Calculated properties

With r2SCAN+rVV10, we obtain for C₁₆H₁₉ClFN [P-1] an energy above hull (E_hull) of 161 meV atom⁻¹, a cohesive energy of 4.76 eV per atom and a calculated density of 1.33 g/cc. With PBEsol, we obtain for MoCs₂Br₅ [P4/mmm] (remark: not the ground state; without LO-TO splitting) a highest Γ-point phonon frequency of 221 cm^-1. With r2SCAN, we obtain for Zn₂Pd₃Y [P6/mmm] a real permittivity ε′ at 633 nm of -4.6 and an imaginary part of the dielectric function at 633 nm of 17. Calculations on N on Ge's site in diamond-cubic Ge [Fd-3m] with HSE06 (remark: shallow levels aren't counted) yield a highest charge state in which the defect is stable of 1 e and a minimum stable defect charge q of -1 e. Calculations on BiSr₂Cs₂Sb [P4mm] with r2SCAN+rVV10 yield a mean vibrational wavenumber of the Cs sublattice of 42 cm^-1, a mean vibrational wavenumber of the Sr sublattice of 105 cm^-1, a mean vibrational wavenumber of the Bi sublattice of 61 cm^-1 and a mean vibrational wavenumber of the Sb sublattice of 83 cm^-1. Calculations on electron carriers in InMgAg₂F₇ weberite with r2SCAN + SOC yield a 900 K Seebeck coefficient when doped to 1e+18 carriers per cubic centimeter of -553 uV/K, a 900 K Seebeck coefficient when doped to 1e+19 carriers per cubic centimeter of -356 uV/K and a 900 K Seebeck coefficient when doped to 1e+20 carriers per cubic centimeter of -171 uV/K. Calculations on Y2RhAl3 [P63/mmc] with r2SCAN yield a (ρλ)_max (worst transport axis) of 32.6 ×10⁻¹⁶ Ω m². With PBEsol, we obtain for a neutral Sr vacancy (next to 12 Al, 3 Ca and 1 Sr) in Sr3CaAl8 [Cm] (36-atom cell, from the pure elements) (remark: doubtful) a defect formation enthalpy ΔHf of 2.03 eV.